Computed values

We ran DFT-r2SCAN on PdCu7 (space group Fm-3m, no. 225) and found that its cell volume is 382.7 Å³ and its number of atoms in the cell is 32. When BaSn2O5 (space group Cmmm) is calculated with DFT-r2SCAN, the cell volume (16 atoms) is 218.7 Å³. When Ta2NbBiO10 (space group Amm2) is calculated with PET-MAD-S 1.6 (machine-learned potential), the cell volume is 492.2 Å³ and the number of formula units Z is 2. We ran DFT-PBEsol on HgCr2S4 (space group Fd-3m) and found that its cell volume is 1049 Å³ and its number of formula units Z is 8.